First-principles data

| formula | space group | method | remark | surface ionisation energy (DD-RSH-CAM) [eV] | surface EA (DD-RSH-CAM) [eV] |
|---|---|---|---|---|---|
| LaSi3N5 (100) | P212121, no. 19 | DD-RSH-CAM, as a correction to r2SCAN | about 0.6 eV more on a face of like energy | 5.29 | -0.11 |